Calculated properties

HfTi2Ni3PdAs4 (Pm) / r²SCAN / energy above the ground-state hull 20 meV per atom / cohesive energy (E_coh) 4.88 eV/atom / Fermi-level density of states 0.18 per eV per atom / bare linear specific-heat coefficient γb 4.7 mJ/(mol K²) / mass density 8.39 g/cc / ΔEf with SOC -0.765 eV/atom
Ca₈CdTl₂ (C2/m) / r²SCAN / energy above the ground-state hull 0.0 meV per atom / cohesive energy (E_coh) 2.32 eV/atom / Fermi-level density of states 0.34 per eV per atom / bare linear specific-heat coefficient γb 8.8 mJ/(mol K²) / mass density 3.79 g/cc / ΔEf with SOC -0.356 eV/atom
LaNi₂Ga₂ (Fddd) / r²SCAN / energy above the ground-state hull 20 meV per atom / cohesive energy (E_coh) 4.34 eV/atom / Fermi-level density of states 0.70 per eV per atom / bare linear specific-heat coefficient γb 8.20 mJ/(mol K²) / mass density 7.42 g/cc
Ni3Co3Te2O16 (Cm) / r2SCAN+U / energy above the ground-state hull 133 meV per atom / Fermi-level density of states 0.22 per eV per atom / bare linear specific-heat coefficient γb 12.5 mJ/(mol K²) / mass density 5.82 g/cc / ΔEf with SOC -0.965 eV/atom
In₂Ga₅Al (P1̄) / r²SCAN / energy above the ground-state hull 96 meV per atom / cohesive energy (E_coh) 2.73 eV/atom / Fermi-level density of states 0.34 per eV per atom / bare linear specific-heat coefficient γb 6.32 mJ/(mol K²) / mass density 6.12 g/cc
BiCu3Se4 (Pmn21) / r²SCAN / energy above the ground-state hull 47 meV per atom / cohesive energy (E_coh) 3.23 eV/atom / Fermi-level density of states 0.76 per eV per atom / bare linear specific-heat coefficient γb 14.32 mJ/(mol K²) / mass density 6.37 g/cc / ΔEf with SOC -0.202 eV/atom
Co₇Ge₄ (P6̄m2) / r²SCAN / energy above the ground-state hull 115 meV per atom / cohesive energy (E_coh) 4.38 eV/atom / Fermi-level density of states 0.64 per eV per atom / bare linear specific-heat coefficient γb 16.5 mJ/(mol K²) / mass density 8.66 g/cc
RhPdZn₂ (P4/mmm) / r²SCAN / energy above the ground-state hull 0.0 meV per atom / cohesive energy (E_coh) 3.68 eV/atom / Fermi-level density of states 0.22 per eV per atom / bare linear specific-heat coefficient γb 2.08 mJ/(mol K²) / mass density 10.43 g/cc
Rb₂ReS₄ (Pnma) / r2SCAN+rVV10 / energy above the ground-state hull 11 meV per atom / cohesive energy (E_coh) 4.08 eV/atom / Fermi-level density of states 0.43 per eV per atom / bare linear specific-heat coefficient γb 7.07 mJ/(mol K²) / mass density 3.98 g/cc / ΔEf with SOC -0.937 eV/atom
BaPd3S4 (Pm-3n) / r²SCAN / energy above the ground-state hull 119 meV per atom / cohesive energy (E_coh) 4.11 eV/atom / Fermi-level density of states 0.13 per eV per atom / bare linear specific-heat coefficient γb 2.56 mJ/(mol K²) / mass density 6.02 g/cc
BaSr₂Pd₉ (R3̄m) / r²SCAN / energy above the ground-state hull 0.0 meV per atom / cohesive energy (E_coh) 4.08 eV/atom / Fermi-level density of states 0.84 per eV per atom / bare linear specific-heat coefficient γb 23.6 mJ/(mol K²) / mass density 8.93 g/cc
Li4NiRhO6 (C2) / r2SCAN+U / energy above the ground-state hull 5 meV per atom / Fermi-level density of states 0.07 per eV per atom / bare linear specific-heat coefficient γb 1.9 mJ/(mol K²) / mass density 4.68 g/cc